weberite Pb2Sb2O7 (Ima2, No. 46), n-type carriers by HSE06+SOC => Seebeck coefficient at 900 K and a carrier concentration of 1e+18 cm⁻³ -655 uV/K, Seebeck coefficient at 900 K and a carrier concentration of 1e+19 cm⁻³ -457 uV/K, Seebeck coefficient at 900 K and a carrier concentration of 1e+20 cm⁻³ -264 uV/K, Seebeck coefficient at 900 K and a carrier concentration of 1e+21 cm⁻³ -96 uV/K
HfBi2CaO6 (R3, No. 146), hole-type charge carriers by HSE06+SOC (remark: The holes are so heavy that they may hop rather than move in bands, which the calculation assumes) => Seebeck coefficient at 900 K and a carrier concentration of 1e+18 cm⁻³ 838 uV/K, Seebeck coefficient at 900 K and a carrier concentration of 1e+19 cm⁻³ 640 uV/K, Seebeck coefficient at 900 K and a carrier concentration of 1e+20 cm⁻³ 441 uV/K, Seebeck coefficient at 900 K and a carrier concentration of 1e+21 cm⁻³ 243 uV/K
Rb2P3 (Fmmm, No. 69), hole-type charge carriers by r2SCAN+SOC (remark: The undoped crystal's own electrons and holes change the coefficient by 10 μV/K or more up to 10¹⁸ per cm³ at 900 K, and the second set's often at heavier doping and lower temperature too. Those values hang on the gap, and on giving electrons and holes the same relaxation time. r2SCAN usually makes a gap too narrow. HSE06 gives these bands a gap of 1.35 eV) => Seebeck coefficient at 900 K and a carrier concentration of 1e+18 cm⁻³ 519 uV/K, Seebeck coefficient at 900 K and a carrier concentration of 1e+19 cm⁻³ 440 uV/K, Seebeck coefficient at 900 K and a carrier concentration of 1e+20 cm⁻³ 250 uV/K, Seebeck coefficient at 900 K and a carrier concentration of 1e+21 cm⁻³ 93 uV/K
HfBa2Se2S2 (I4/mmm, No. 139), hole-type charge carriers by HSE06+SOC => Seebeck coefficient at 900 K and a carrier concentration of 1e+18 cm⁻³ 710 uV/K, Seebeck coefficient at 900 K and a carrier concentration of 1e+19 cm⁻³ 523 uV/K, Seebeck coefficient at 900 K and a carrier concentration of 1e+20 cm⁻³ 330 uV/K, Seebeck coefficient at 900 K and a carrier concentration of 1e+21 cm⁻³ 157 uV/K